phonons alone in PBEsol, with the spins held in order, at 300 K run on half-Heusler NiMnAs finished: intrinsic (phonon-limited) resistivity ρ at 300 K = 14.12 μΩ·cm, electron MFP for e-ph scattering ℓe-ph(300 K) = 11.0 nm
HSEsol run on trigonal Sc2YLa3O9 (space group P3m1) finished: calculated band gap Eg = 4.97 eV
r2SCAN and r2SCAN+rVV10 run on monoclinic Sn2TeSe6 (space group C2/m) finished: static k value = 36.3
HSE run on Fe2AgS3 (space group Cmce), N substituting for S (4-fold site), 1 in 12 finished: D(E) averaged from about 0.4 eV below to about 0.4 eV above EF = 0.247 states/eV per atom